First-principles data

Within r²SCAN, GeRuSe [Pmn2_1] is found to have a largest linear electro-optic coefficient of 3.91 pm/V, a max. electro-optic FOM (n³r) of 394 pm/V and a maximum electro-optic figure of merit n³r/ε (ε along the field) of 13.1 pm/V.
InZn3AgS5 [P1] was studied in r²SCAN, where its largest linear electro-optic coefficient equals 2.61 pm/V, its max. electro-optic FOM (n³r) equals 36.8 pm/V and its maximum electro-optic figure of merit n³r/ε (ε along the field) equals 4.03 pm/V.
defect chalcopyrite Al2ZnTe4 was studied in r2SCAN and r2SCAN+rVV10, where its largest linear electro-optic coefficient equals 3.64 pm/V, its max. electro-optic FOM (n³r) equals 73.1 pm/V and its maximum electro-optic figure of merit n³r/ε (ε along the field) equals 7.57 pm/V.
Within r²SCAN, BaZnSnF6 [P3] is found to have a largest linear electro-optic coefficient of 12.6 pm/V, a max. electro-optic FOM (n³r) of 58.8 pm/V and a maximum electro-optic figure of merit n³r/ε (ε along the field) of 1.96 pm/V.